Formula, Symmetry, Theory, Result
InGa₃TeSeS₂, P3m1, r2SCAN+D3(BJ)-ATM, unit cell volume 206.2 Å³; number of formula units Z 1
LiSr2AuO4, P4/mmm, HSE06, volume of the conventional unit cell 111.0 Å³; number of formula units Z 1; volume per atom 13.88 Å³
W₄VC₅, P-6m2, r2SCAN+SOC, cell volume 101.9 Å³; number of formula units Z 1
cadmium silicon phosphide, I-42d, optB88-vdW, volume of the conventional unit cell 345.6 Å³; number of formula units Z 4
Zr6Ni16Al7, Fm-3m, r2SCAN, cell volume (116 atoms) 1565 Å³
NaCl-type gadolinium monoxide, -, PBE, unit cell volume (8 atoms) 118.0 Å³
Pd2In, P63/mmc, PET-MAD-S 1.6 (machine-learned potential), cell volume V 100.4 Å³; number of atoms in the cell 6
VSn₄Te₁₀, P-3m1, rVV10, unit cell volume 475.6 Å³; number of atoms in the cell 15; volume per atom 31.71 Å³
NbV₂O₆, P-3m1, MACE-MPA-0 (machine-learned potential), unit cell volume (9 atoms) 89.60 Å³
CuZn₄S₄Cl, P2₁3, r2SCAN, unit-cell volume (Z = 4) 792.8 Å³
LaHf3, P-6m2, PBEsol, unit cell volume (4 atoms) 95.52 Å³
Cs₂NbI₆, Fm-3m, vdW-DF3-opt1, cell volume V 1446 Å³; number of formula units Z 4
TaW₅, Cmmm, revTPSS, conventional cell volume 191.0 Å³; number of formula units Z 2
SnGe, I-4m2, PBE, volume of the conventional unit cell 95.04 Å³; number of atoms in the cell 4
CsRbO, Pnma, r2SCAN, cell volume (Z = 4) 382.0 Å³
Mg₃HfTi₂N₆, C2/m, r2SCAN, cell volume V (Z = 2) 246.4 Å³; volume per atom 10.27 Å³